First-principles data

Formula; Symmetry; Case; Functional; Remark; Result; measured
monoclinic Al3GeMgN5; P21; -; DFT-r2SCAN; -; enthalpy of formation -1.25 eV per atom; -
monoclinic AlAu6Y(010) surface; C2/m; 10.8 Å thick; SG4; -; work function Φ 4.35 eV; -
BaCuAs; P63/mmc; -; EV93; -; calculated E_gap 0.00 eV; -
tetragonal barium zirconate; I4/mcm; sheared by +2.25% between the [100] and [001] axes; GW (G0W0 from r2SCAN); -; "strong-absorption onset (α = 10 μm⁻¹) 5.536 eV; R(589 nm) 13.05 %; RI at 589 nm 2.131; optical constant k at λ = 589 nm 0.000; RI at 193 nm 2.774; optical constant k at λ = 193 nm 0.543"; -
orthorhombic BrCl2Cs2Cu2I; Amm2; uniaxial strain ε = +4.5% along [001]; DFT-r2SCAN; -; min. optical phonon freq. at Γ (imag. as negative) 35.60 cm-1; -
hexagonal lanthanum oxide; -; Ge–Hf complex (GeLa–HfLa); DFT-HSE06; -; binding energy Eb (Ge_{La}⁺ + Hf_{La}⁺ → (Ge_{La}-Hf_{La})²⁺, isolated defects minus complex) 0.33 eV; -
orthorhombic Sc2Se2Te; Immm; Sc 2p3/2 level; DFT-HSE06; -; EB referred to the valence-band maximum (VBM) 399.59 eV; -
orthorhombic BrHNiS; Pmn21; -; r2SCAN+rVV10; -; calculated E_gap 0.94 eV; -
orthorhombic La2S5Sn; Pbam; S on the Sn site (SSn), under the most favorable growth conditions for the defect; r2SCAN with HSE06 band edges; further charges may be stable; formation energy at the VBM for charge state 0 2.10 eV; -
Cd2Sn2Sb3As; C2; holes; HSE06+SOC; -; "(PF/τ)_max (300 K, abs(S) ≥ 100 μV/K) 3.8 ×10¹⁰ W/(m K² s); (PF/τ)_max (600 K, abs(S) ≥ 100 μV/K) 13 ×10¹⁰ W/(m K² s); (PF/τ)_max (900 K, abs(S) ≥ 100 μV/K) 28 ×10¹⁰ W/(m K² s)"; -
monoclinic CrLi3Np2Se6; C2/m; -; r2SCAN shifted to the HSE06 gap; -; "calculated absorption edge offset above Eg 0.36 eV; E_onset (direct absorption, α = 10/μm) 1.34 eV; linear absorption coefficient (direct transitions, 589 nm) 13 per μm; maximum theoretical PV efficiency for a 0.5-micrometer-thick absorber (direct absorption only) 20.3 %"; -
orthorhombic BaGaNdO4; P212121; Mg at the Ga position (MgGa); r2SCAN with HSE06 band edges; -; "number of unpaired electrons per defect of charge +2 1; number of unpaired electrons per defect of charge +1 0.00; number of unpaired electrons per defect of charge 0 1; number of unpaired electrons per defect of charge -1 0.00"; -
KAcPo2; R-3m; -; r2SCAN+rVV10; -; "mh (∥ ab) 0.62 m₀; hole eff. mass (c direction) 1.7 m₀"; -
orthorhombic Al3Rh; Cmcm; -; DFT-r2SCAN; -; "ρ_calc 5.296 g/cm³; mean NN distance 2.610 Å; unit-cell edge length a 7.580 Å; unit-cell parameter b 8.020 Å; c-axis lattice parameter 3.793 Å; avg. NN distance at the Rh site (12 neighbors) 2.733 Å"; -
triclinic Cu2Ir2Zn5; P-1; -; DFT-r2SCAN; -; enthalpy of formation -0.19 eV per atom; -
tetragonal AgFeGa2Rh4; P4/mmm; -; DFT-r2SCAN; -; "EFG Vzz (Fe) -1.04 ×10²¹ V/m²; asymmetry parameter of the electric field gradient at Fe 0.00; EFG Vzz (Rh) -3.14 ×10²¹ V/m²; asymmetry parameter of the electric field gradient at Rh 0.31; EFG Vzz (Ag) -0.05 ×10²¹ V/m²; asymmetry parameter of the electric field gradient at Ag 0.00"; -
hexagonal cadmium selenide; -; wavelength: 630, thickness: 500, diameter: 5, bias: 0, gap: HSE06, bands: semilocal; a photodiode's simulation (drift-diffusion, with HSE06's gap and AMSET on r2SCAN's bands); -; "photodiode 3 dB bandwidth 22.38 GHz; photodiode quantum efficiency (QE) at 630 nm 92 %; efficiency-bandwidth product 20.65 GHz; saturation current density J_sat 2188.0 A/cm²"; -
orthorhombic C4Nb3Ti; Cmmm; -; DFT-r2SCAN; -; "bare intraband plasma frequency ħω_p 6.43 eV; smallest principal value of unscreened ħω_p 6.37 eV; lowest plasmon frequency 23.44 eV; solar absorptance of an opaque sample 43 %; visible transmittance T_vis at a film thickness of 10 nm 42 %; width of the photon-energy range with hyperbolic dispersion 0.00 eV"; -
scheelite-type lead tungstate; I41/a; temperature: 900, bands: hse06, carriers: electrons, doping: 19; AMSET without the carriers' screening of phonons (r2SCAN's bands fitted to HSE06's, with spin-orbit coupling); -; "μn at 900 K from AMSET 1 cm²/(V s); μe (AMSET, 900 K, second-best axis) 2 cm²/(V s); polar optical phonon (POP) fraction of intrinsic electron scattering at 900 K 100 %; inverse electron lifetime due to polar phonons in the impurity-free crystal at 900 K 1033.7 per ps; AMSET carrier mobility at an n-type doping level of 10¹⁹ cm⁻³ and T = 900 K 1 cm²/(V s); AMSET n-type conductivity at 900 K for n = 10¹⁹ cm⁻³ 2 S/cm"; -
orthorhombic Na2O7TeU(010) surface; Ama2; outermost layer a half layer of Na2Te2, subsurface O and 2 O; DFT-r2SCAN; -; "occupied surface-state energy referenced to the valence band top 0.72 eV; tensile surface stress τ averaged over in-plane directions 0.1 N/m"; -
rhombohedral chromium oxyhydroxide; R3m; -; r2SCAN+U+rVV10 and HSE06; -; "highest longitudinal piezoelectric constant e 4.08 C/m²; longitudinal piezoelectric d constant maximised over direction 16.9 pC/N; maximum shear piezoelectric charge constant 11.4 pC/N; magnitude of the piezoelectric charge constant under hydrostatic pressure 18.8 pC/N; longitudinal g_max 99.5 mV m/N; max. thickness-mode k² 41.8 %"; -
CoGe2; Pnnm; -; DFT-r2SCAN; -; V/N 15.4 A^3/atom; -
Rb2CuAuBr2Cl4; I4/mmm; -; r2SCAN+rVV10; -; "me* (DOS) 1.8 m₀; effective density of states in the conduction band at room temperature 5.8e+19 cm⁻³; energy separation between the two lowest conduction bands 3.20 eV; hole effective mass 0.34 m₀; m*_DOS,h 1.1 m₀; effective DOS Nv (T = 300 K) 2.8e+19 cm⁻³"; -
1T-phase tungsten diselenide; -; -; PET-OMAD-S (machine-learned potential); doubtful: it includes the strain energy of another functional's geometry; enthalpy of formation -0.34 eV per atom; WSe2 (P63/mmc): formation enthalpy = -185.5 kJ/mol (powder, 298.15 K, fluorine combustion calorimetry)